{"compound": "CaOsCdH6", "space_group": "F-43m, cubic", "method": "r²SCAN+D3", "mass per unit volume [g/cm³]": 6.79, "energy relative to competing phases [meV atom⁻¹]": -21}
{"compound": "La2MnP2F2", "space_group": "P-4m2, tetragonal", "method": "r2SCAN", "mass per unit volume [g/cm³]": 5.29, "energy relative to competing phases [meV atom⁻¹]": 73, "atomisation energy per atom [eV atom⁻¹]": 5.27}